Q: What does DFT-PBEsol give for FeRuAl4 (Cmmm, orthorhombic) (remark: doubtful: it relaxed to a cell whose proportions differ from the given one's by over 8%)?
A: The calculated band-gap energy is 0.0 eV.

Task: estimate the DFT-HSE06 result for ZnWN2 (P6_3mc, hexagonal).
Answer: magnetic moment per atom 0.0 μ_B/atom

Task: estimate the r2SCAN+SOC result for ScPd6Te (P4/mmm).
Answer: formation enthalpy -0.5 eV atom⁻¹

Task: estimate the r2SCAN+rVV10 result for C8H4ClN2OTl (P2_1/c, monoclinic).
Answer: electron effective mass along the a axis 3.7 mₑ and effective mass of electrons along the crystallographic b axis 10 mₑ

Q: What does r2SCAN+U give for TlBe2CrF8 (R-3, rhombohedral)?
A: The modulus of the Cr atomic spin moment with SO coupling is 2.42 μ_B and the total spin magnetization with SOC is 3.00 μB per formula unit.

Task: estimate the r2SCAN+rVV10 result for Mn2Ga2S5 (P-3m1, trigonal).
Answer: mass density 3.83 g/cc, energy above the convex hull of competing phases 15 meV/atom and E_coh per atom 4.10 eV atom⁻¹
As measured, Mn2Ga2S5 (P-3m1) has a density of 3.73 g/cm³ (trigonal).

Q: What does DFT-r2SCAN give for MgAg6Al3 (P2_1/m, monoclinic)?
A: The N_4d(EF) of Ag in states/(eV·Ag atom) is 0.038 and the N_3p(EF) of Al in states/(eV·Al atom) is 0.30.

Task: estimate the r2SCAN+SOC result for holes in LiGaRh4O8 (F-43m) (remark: The undoped crystal's own electrons and holes change the coefficient by 10 μV/K or more up to 10¹⁹ per cm³ at 900 K, and the second set's often at heavier doping and lower temperature too. Those values, of which some even have their sign reversed, hang on the gap, and on giving electrons and holes the same relaxation time. r2SCAN usually makes a gap too narrow. HSE06 gives these bands a gap of 2.67 eV; The holes are so heavy that they may hop rather than move in bands, which the calculation assumes).
Answer: thermoelectric power at 300 K and a carrier density of 1e+18 cm⁻³ 770 μV/K, thermoelectric power at 300 K and a carrier density of 1e+19 cm⁻³ 571 μV/K, thermoelectric power at 300 K and a carrier density of 1e+20 cm⁻³ 375 μV/K and thermoelectric power at 300 K and a carrier density of 1e+21 cm⁻³ 195 μV/K

Q: What does r2SCAN+rVV10 give for Ba2Ag4Sb3As (P-4m2)?
A: The unscreened plasma frequency is 3.93 eV, the rms electron group velocity at EF is 6.39 ×10⁵ m/s, the figure of merit ρ0λ is 22.4 ×10⁻¹⁶ Ω m², the min. plasma freq. is 1.93 eV, the ħω_p (max) is 4.61 eV and the ρ × λ (best axis) is 16.5 ×10⁻¹⁶ Ω m².

Task: estimate the DFT-r2SCAN result for YFe3Si2 (P6_3/mmc, hexagonal).
Answer: unscreened plasma frequency 4.00 eV, rms electron group velocity at EF 4.54 ×10⁵ m/s, figure of merit ρ0λ 15.4 ×10⁻¹⁶ Ω m², min. plasma freq. 2.66 eV, ħω_p (max) 4.52 eV and ρ × λ (best axis) 12.3 ×10⁻¹⁶ Ω m²

Q: What does r2SCAN+rVV10 give for Sn2TeAt2 (R-3m, rhombohedral)?
A: The root-mean-square displacement of Sn along one axis at 298 K is 0.140 angstrom, the root-mean-square displacement of Te along one axis at 298 K is 0.108 angstrom and the root-mean-square displacement of At along one axis at 298 K is 0.133 angstrom.

Task: estimate the r2SCAN+rVV10 result for double perovskite strontium aluminum niobate (+2.25% biaxial strain in the (111) plane, other dimensions held).
Answer: energy difference ΔE with respect to the unstrained lattice 16.28 meV/atom and mean in-plane normal stress in the tension-positive convention 9.412 GPa

Q: What does r2SCAN+rVV10 give for P4/nmm InBi(001) on I4/m Ti5Se4(110)?
A: The work of separation is 0.57 J/m^2, the minimum atom–atom distance between film and substrate is 2.90 angstrom and the contact potential is 0.87 eV.

Q: What does r2SCAN shifted to the HSE06 gap give for Cs2RbPuO5 (Immm, orthorhombic)?
A: The RI at 589 nm (along a) is 2.05, the refractive index along the b axis at 589 nm is 1.99 and the RI at 589 nm (along c) is 2.03.

Q: What does DFT-HSE06 give for Ir4Cu (I4/m, tetragonal)?
A: The formation enthalpy is 0.1 eV atom⁻¹.

Task: estimate the r2SCAN+rVV10 and r2SCAN result for InAlS3 (Cmc21).
Answer: electron Fröhlich coupling constant 1.04, binding energy of the electron polaron 45 meV, polaron mass for electrons 0.65 mₑ, Fröhlich polaron coupling constant for holes 1.66, E_bind of the hole polaron 74 meV and mean polar LO phonon energy 43 meV

Task: estimate the r2SCAN+U result for Na2CaFeO4 (I-4, tetragonal).
Answer: calculated direct band gap 1.90 eV

Q: What does DFT-HSE06 give for La2CuZnO6 (R-3, rhombohedral)?
A: The calculated band-gap energy is 0.0 eV.

Task: estimate the DFT (LDA) result for TiNbCN (P4/mmm, tetragonal).
Answer: lowest zone-center optical phonon frequency (negative if imaginary) 240.9 cm-1

Task: estimate the DFT-r2SCAN result for Ba4AgCuO6 (Cmcm).
Answer: mean on-site interatomic force constant (IFC) for Ag 156 N/m, mean on-site interatomic force constant (IFC) for Ba 103 N/m, mean on-site interatomic force constant (IFC) for Cu 362 N/m and mean on-site interatomic force constant (IFC) for O 119 N/m

Q: What does r2SCAN+U give for Cs2Pu3O8(TeO3)2 (P-1)?
A: The electric field gradient Vzz at Cs is -7.01 ×10²¹ V/m², the asymmetry parameter of the electric field gradient at Cs is 0.75, the magnitude of the Cs quadrupole coupling constant is 0.581 MHz, the maximum cesium nuclear quadrupole resonance (NQR) frequency is 0.117 MHz, the electric field gradient Vzz at Te is -45.5 ×10²¹ V/m² and the asymmetry parameter of the electric field gradient at Te is 0.18.

Task: estimate the rigid-ion Morse (force field) result for MgZnO2 (P3m1, trigonal) (3 + 3 superlattice).
Answer: average volume per atom 12 Å3/atom

Task: estimate the DFT-r2SCAN result for HfTaCN (R3m, rhombohedral).
Answer: spectral extent of optical hyperbolicity 0.33 eV and average imaginary part of the interband relative permittivity (800–2500 nm) 18

Task: estimate the DFT-r2SCAN result for BaV2PdO8 (P-3, trigonal) (+1% biaxial strain in the (11-20) plane).
Answer: lattice strain perpendicular to the (11-20) planes -0.564 %